DFT results

According to PBEsol on HSE06 bands, conduction electrons in rock salt magnesium selenide has a drift mobility at 300 K of 170 cm²/(V s), a weighted mobility at 300 K of 80 cm²/(V s), a diffusion coefficient at 300 K of 4.4 cm²/s, a momentum relaxation time at 300 K of 28 fs, an acoustic branches share of resistance to nearest 5 percent of 0.00 and a conductivity mass at 300 K of 0.30 m_e.